First-principles data

r2SCAN predicts that amorphous Fe74Si14Zr12 (remark: a learned potential made the glass) has a density of 7.09 g/cm³.

r2SCAN+rVV10 gives amorphous Al0.46Nb0.24Hf0.22Ta0.08Ox (remark: a learned potential made the glass) a density of 5.656 g/cm³, a Young's modulus of 127.613 GPa, a mean coordination of the cations of 5.495, a mean bond length of 1.957 Å and a formation energy of -3.205 eV/atom.

r2SCAN+rVV10 predicts that hexagonal KI (P6_3/mmc, hexagonal) has a density of 2.56 g/cm³ and a cohesive energy of 2.79 eV/atom. When KI (B1, Fm-3m) is measured, the density is 3.13 g/cm³. When KI (Fm-3m) is measured, the cohesive energy is 124.3 kcal/mol, or 2.695 eV per atom (298 K).

r2SCAN predicts that YAg3PdO4 (C2/c) has a density of 7.79 g/cm³, an energy above competing phases of 169 meV/atom and a cohesive energy of 4.30 eV/atom.

r2SCAN+rVV10 predicts that amorphous As–Se (11 at.% As and 89 at.% Se) (remark: a learned potential made the glass) has a density of 4.23 g/cm³.

PBEsol gives tetragonal Hf5Ca3C5O3 (P4/mmm, tetragonal) a density of 9.18 g/cm³, an energy above competing phases of 73 meV/atom and a states at Fermi level of 0.09 per eV per atom.

r2SCAN predicts that orthorhombic PbSr (Cmcm, orthorhombic) has a density of 6.70 g/cm³, an energy above competing phases of -73 meV/atom, a cohesive energy of 3.03 eV/atom and a states at Fermi level of 0.34 per eV per atom.

r2SCAN gives Ba2CaSiO (C2/m) a density of 4.296 g/cm³, a mean distance to the nearest neighbour of 2.707 Å, a lattice constant a of 9.676 Å, a lattice constant b of 10.64 Å, a lattice constant c of 7.226 Å and a β of the conventional cell of 131.8 °.

r2SCAN gives rhombohedral Ir3B (R-3c, rhombohedral) a density of 18.93 g/cm³, an energy above competing phases of 272 meV/atom, a cohesive energy of 6.77 eV/atom and a states at Fermi level of 0.86 per eV per atom.

r2SCAN gives tetragonal Ni4MgCa2Sb3 (P-4m2, tetragonal) a density of 6.12 g/cm³.

r2SCAN predicts that tetragonal AlTa2Ti (P4/mmm, tetragonal) (remark: elastically unstable) has a density of 10.6 g/cm³.

r2SCAN predicts that tetragonal GaNi6Ta (P4/mmm, tetragonal) has a density of 10.88 g/cm³, a mean distance to the nearest neighbour of 2.520 Å, a lattice constant a of 3.599 Å, a lattice constant c of 7.108 Å and a mean distance from the Ga site to its 12 nearest neighbours of 2.523 Å.